Calculated properties

At the MACE-MPA-0+D3(BJ) (machine-learned potential) level, RbKCdO2 [I4mm] shows a bulk modulus of 29 GPa.

According to MACE-MPA-0 (machine-learned potential), MgHgO2 [Pmmn] (remark: without LO-TO splitting) has a highest zone-center phonon frequency of 547 cm-1.

At the r2SCAN+rVV10 level, CaSc2Te4 [P2/m] (at 600 K) shows a cubic forces at classical thermal displacements percent of harmonic of 27, a four phonon percent of heat carrying phonons scattering of 12 and a tunnelling percent of conductivity of 8.

According to r2SCAN meta-GGA, ScHf3Ga12 [P4mm] has a states at the Fermi level per eV per atom of its element (Sc 3d) of 0.38, a states at the Fermi level per eV per atom of its element (Hf 5d) of 0.38, a states at the Fermi level per eV per atom of its element (Ga 4s) of 0.036 and a states at the Fermi level per eV per atom of its element (Ga 4p) of 0.11.

According to GGA-PBEsol, Hf3Fe4Sn [R-3m] has a formation energy of -0.36 eV/atom.

According to r2SCAN+U, Ba₂O₇U₂ [Imma, no. 74] has a vibrational free energy (50 K) of 48 meV/atom, a vibrational free energy (100 K) of 45 meV/atom, a vibrational free energy (200 K) of 30 meV/atom, a vibrational free energy (298 K) of 7 meV/atom, a vibrational free energy (600 K) of -106 meV/atom and a vibrational free energy (1000 K) of -312 meV/atom.

At the r2SCAN meta-GGA level, Au₄Ca₃Ge₂ [C2/m, no. 12] shows a states at the Fermi level of 0.44 per eV per atom.

According to r2SCAN meta-GGA, AuGaS₂ [Cc, no. 9] has a mean phonon frequency (Au) of 74 cm-1, a mean phonon frequency (Ga) of 173 cm-1 and a mean phonon frequency (S) of 274 cm-1.

At the r2SCAN+rVV10 level, GaOSTl [Pca2₁, no. 29] shows a formation energy of -1.22 eV/atom.

At the r2SCAN meta-GGA level, AlCoGa₂ [Cmcm, no. 63] shows a density of 6.74 g/cm³, an energy above competing phases of 87 meV/atom, a cohesive energy of 3.68 eV/atom and a states at Fermi level of 0.26 per eV per atom.

At the r2SCAN meta-GGA level, AlCa₃Sb₄Y [P1, no. 1] (without spin polarization) shows a calculated band gap of 0.50 eV.

At the r2SCAN meta-GGA level, a Mn_Al center in Al₂Pd [Fm3̄m, no. 225] (1/32 substitution) shows a spin polarisation near the Fermi level of -0.79 %, a net spin moment of the cell of 4.225 μB and a largest spin moment on one atom of 4.193 μB.

According to HSE06 hybrid DFT, AlGaN₂ [Pmn2₁, no. 31] ((001) biaxial strain, ε = -4.5%) has a calculated smallest direct gap of 4.410 eV.

According to HSE06 hybrid DFT, CaN₄NiTa₂ [Cmcm, no. 63] has a calculated band gap of 0.00 eV.

According to r2SCAN meta-GGA, AlMg₂Mn₃S₈ [C2/m, no. 12] has a states at the Fermi level of 0.20 per eV per atom.

According to r2SCAN+rVV10, non-crystalline 63.3SnO₂-11.1In₂O₃-15.6SiO₂-10ZnO (mol%) (remark: a learned potential made the glass; this method failed its lab check; its conductivities tend to be low) has a Allen-Feldman thermal conductivity at 300 K of 0.726 W/(m K) and a thermal diffusivity at 300 K of 0.305 mm²/s.